Simulation summary

According to r2SCAN, ZnTi₆As₂ in P-62m has a plasma energy ħω_p of 2.66 eV, a root mean square (RMS) electron velocity on the Fermi surface of 2.42 ×10⁵ m/s, a product of resistivity and mean free path of 18.0 ×10⁻¹⁶ Ω m², a smallest intraband plasma frequency of 1.76 eV, a maximum Drude plasma frequency of 3.87 eV and an electrical resistivity times electron mean free path (ρ·λ) for transport along the best axis of 8.46 ×10⁻¹⁶ Ω m².
According to r2SCAN, Mn5SiB2 in I4/mcm has a plasma energy ħω_p of 2.60 eV, a root mean square (RMS) electron velocity on the Fermi surface of 2.20 ×10⁵ m/s, a product of resistivity and mean free path of 17.9 ×10⁻¹⁶ Ω m², a smallest intraband plasma frequency of 2.46 eV, a maximum Drude plasma frequency of 2.86 eV and an electrical resistivity times electron mean free path (ρ·λ) for transport along the best axis of 15.2 ×10⁻¹⁶ Ω m².
According to r2SCAN, Y2AsP in P4/mmm has a plasma energy ħω_p of 1.49 eV, a root mean square (RMS) electron velocity on the Fermi surface of 5.30 ×10⁵ m/s, a product of resistivity and mean free path of 123 ×10⁻¹⁶ Ω m², a smallest intraband plasma frequency of 1.41 eV, a maximum Drude plasma frequency of 1.64 eV and an electrical resistivity times electron mean free path (ρ·λ) for transport along the best axis of 104 ×10⁻¹⁶ Ω m².
At the r2SCAN level, Mn5Co6Al in Cmmm shows a plasma energy ħω_p of 2.89 eV, a root mean square (RMS) electron velocity on the Fermi surface of 2.52 ×10⁵ m/s, a product of resistivity and mean free path of 17.1 ×10⁻¹⁶ Ω m², a smallest intraband plasma frequency of 2.70 eV, a maximum Drude plasma frequency of 3.13 eV and an electrical resistivity times electron mean free path (ρ·λ) for transport along the best axis of 14.9 ×10⁻¹⁶ Ω m².
At the r2SCAN level, Pt in P6₃/mmc shows a plasma energy ħω_p of 7.01 eV, a root mean square (RMS) electron velocity on the Fermi surface of 4.04 ×10⁵ m/s, a product of resistivity and mean free path of 4.67 ×10⁻¹⁶ Ω m², a smallest intraband plasma frequency of 4.84 eV, a maximum Drude plasma frequency of 7.87 eV and an electrical resistivity times electron mean free path (ρ·λ) for transport along the best axis of 3.76 ×10⁻¹⁶ Ω m². In experiments on Pt (Fm-3m), the plasma energy is 6.6 eV (300 K, infrared Drude fit).
At the r2SCAN level, GaPd₄Ba₄ in P4₂/n shows a plasma energy ħω_p of 2.00 eV, a root mean square (RMS) electron velocity on the Fermi surface of 2.78 ×10⁵ m/s, a product of resistivity and mean free path of 36.6 ×10⁻¹⁶ Ω m², a smallest intraband plasma frequency of 1.96 eV, a maximum Drude plasma frequency of 2.08 eV and an electrical resistivity times electron mean free path (ρ·λ) for transport along the best axis of 35.3 ×10⁻¹⁶ Ω m².
At the r²SCAN+U level, TaHfMn₂O₈ in Cmmm shows a plasma energy ħω_p of 2.24 eV, a root mean square (RMS) electron velocity on the Fermi surface of 3.83 ×10⁵ m/s, a product of resistivity and mean free path of 37.8 ×10⁻¹⁶ Ω m², a smallest intraband plasma frequency of 0.35 eV, a maximum Drude plasma frequency of 3.81 eV and an electrical resistivity times electron mean free path (ρ·λ) for transport along the best axis of 13.1 ×10⁻¹⁶ Ω m².
According to r2SCAN, Pt₈Mn₂Hf in C2/m has a plasma energy ħω_p of 2.28 eV, a root mean square (RMS) electron velocity on the Fermi surface of 2.28 ×10⁵ m/s, a product of resistivity and mean free path of 24.6 ×10⁻¹⁶ Ω m², a smallest intraband plasma frequency of 2.13 eV, a maximum Drude plasma frequency of 2.48 eV and an electrical resistivity times electron mean free path (ρ·λ) for transport along the best axis of 21.3 ×10⁻¹⁶ Ω m².
At the r2SCAN level, Ti2MoP2 in P4/mbm shows a plasma energy ħω_p of 4.43 eV, a root mean square (RMS) electron velocity on the Fermi surface of 4.60 ×10⁵ m/s, a product of resistivity and mean free path of 11.9 ×10⁻¹⁶ Ω m², a smallest intraband plasma frequency of 4.30 eV, a maximum Drude plasma frequency of 4.68 eV and an electrical resistivity times electron mean free path (ρ·λ) for transport along the best axis of 9.91 ×10⁻¹⁶ Ω m².
According to r2SCAN, SnGa₈Ag₆ in R-3 has a plasma energy ħω_p of 5.52 eV, a root mean square (RMS) electron velocity on the Fermi surface of 7.77 ×10⁵ m/s, a product of resistivity and mean free path of 13.7 ×10⁻¹⁶ Ω m², a smallest intraband plasma frequency of 4.02 eV, a maximum Drude plasma frequency of 6.13 eV and an electrical resistivity times electron mean free path (ρ·λ) for transport along the best axis of 11.7 ×10⁻¹⁶ Ω m².
According to r2SCAN, Ba3Zr2O6 in I4/mmm has a plasma energy ħω_p of 1.45 eV, a root mean square (RMS) electron velocity on the Fermi surface of 3.67 ×10⁵ m/s, a product of resistivity and mean free path of 89.2 ×10⁻¹⁶ Ω m², a smallest intraband plasma frequency of 0.07 eV, a maximum Drude plasma frequency of 1.77 eV and an electrical resistivity times electron mean free path (ρ·λ) for transport along the best axis of 59.5 ×10⁻¹⁶ Ω m².
At the r2SCAN level, ZnNiU in P-62m shows a plasma energy ħω_p of 1.79 eV, a root mean square (RMS) electron velocity on the Fermi surface of 1.91 ×10⁵ m/s, a product of resistivity and mean free path of 32.0 ×10⁻¹⁶ Ω m², a smallest intraband plasma frequency of 1.76 eV, a maximum Drude plasma frequency of 1.80 eV and an electrical resistivity times electron mean free path (ρ·λ) for transport along the best axis of 30.6 ×10⁻¹⁶ Ω m².